{"formula": "BaPdSc2Se4", "sg": "Cmcm", "xc": "r2SCAN shifted to the HSE06 gap", "RI at 589 nm (along a)": 3.41, "b-axis refractive index at 589 nm": 3.37, "refractive index along the c axis at 589 nm": 3.94}
{"formula": "Rb2Tl3NpO6", "sg": "C2/m", "xc": "r2SCAN shifted to the HSE06 gap", "refractive index at 589 nm in a direction 7° from the a axis": 2.18, "b-axis refractive index at 589 nm": 2.21, "589 nm index of refraction with vibration direction nearly normal to (001)": 2.27}
{"formula": "Rb2BeTiSe4", "sg": "Fddd", "xc": "r2SCAN+rVV10 shifted to the HSE06 gap", "RI at 589 nm (along a)": 2.50, "b-axis refractive index at 589 nm": 2.24, "refractive index along the c axis at 589 nm": 2.21}
{"formula": "Ca2RuSbO6", "sg": "P21/c, monoclinic", "xc": "r2SCAN shifted to the HSE06 gap", "refractive index n at 589 nm for polarisation normal to (100)": 2.41, "refractive index along the c axis at 589 nm": 2.57, "b-axis refractive index at 589 nm": 2.58}